[r2SCAN meta-GGA] BaFe3Ge2 (P63/mmc): barium 5p occupation number per atom = 6.0, centre of gravity of the occupied Ba 5p states with respect to the Fermi energy = -13.69 eV, iron 3d occupation number per atom = 6.8, centre of gravity of the occupied Fe 3d states with respect to the Fermi energy = -2.68 eV, germanium 4s occupation number per atom = 1.6, centre of gravity of the occupied Ge 4s states with respect to the Fermi energy = -8.80 eV
[r2SCAN meta-GGA] In2Ga5 (C2/m): indium 5s occupation number per atom = 1.2, centre of gravity of the occupied In 5s states with respect to the Fermi energy = -4.49 eV, indium 5p occupation number per atom = 1.5, centre of gravity of the occupied In 5p states with respect to the Fermi energy = -3.82 eV, gallium 4s occupation number per atom = 1.1, centre of gravity of the occupied Ga 4s states with respect to the Fermi energy = -6.11 eV
[r2SCAN meta-GGA] BaZnGa3 (I-4m2): gallium 4p occupation number per atom = 2.6, centre of gravity of the occupied Ga 4p states with respect to the Fermi energy = -2.81 eV
[r2SCAN+U] FeMnLaCaO6 (Pc, monoclinic): lanthanum 5d occupation number per atom = 1.2, DOS-weighted average of E − E_VBM over occupied La 5d states = -3.11 eV, lanthanum 4f occupation number per atom = 0.2, DOS-weighted average of E − E_VBM over occupied La 4f states = -2.11 eV, manganese 3d occupation number per atom = 4.8, DOS-weighted average of E − E_VBM over occupied Mn 3d states = -4.04 eV
[r2SCAN+rVV10] SrRb2Br4 (Pbam, orthorhombic): rubidium 4p occupation number per atom = 6.0, DOS-weighted average of E − E_VBM over occupied Rb 4p states = -8.81 eV, bromine 4p occupation number per atom = 5.8, DOS-weighted average of E − E_VBM over occupied Br 4p states = -0.76 eV
[r2SCAN+rVV10] Hg3RbBr7 (C2/m, monoclinic): rubidium 4p occupation number per atom = 6.0, DOS-weighted average of E − E_VBM over occupied Rb 4p states = -9.46 eV, mercury 5d occupation number per atom = 9.9, DOS-weighted average of E − E_VBM over occupied Hg 5d states = -5.82 eV, bromine 4p occupation number per atom = 5.5, DOS-weighted average of E − E_VBM over occupied Br 4p states = -1.59 eV
[r2SCAN+rVV10] LuHCl2 (P6_3/mmc, hexagonal): lutetium 5d occupation number per atom = 1.9, lutetium 4f occupation number per atom = 14, DOS-weighted average of E − E_VBM over occupied Lu 4f states = -3.24 eV, hydrogen 1s occupation number per atom = 1.2, DOS-weighted average of E − E_VBM over occupied H 1s states = -2.57 eV, chlorine 3p occupation number per atom = 5.3
[r2SCAN meta-GGA] Zn2InGa9 (I41/amd): zinc 3d occupation number per atom = 9.9, centre of gravity of the occupied Zn 3d states with respect to the Fermi energy = -7.84 eV, indium 5s occupation number per atom = 1.5, centre of gravity of the occupied In 5s states with respect to the Fermi energy = -3.75 eV, indium 5p occupation number per atom = 1.2, centre of gravity of the occupied In 5p states with respect to the Fermi energy = -4.15 eV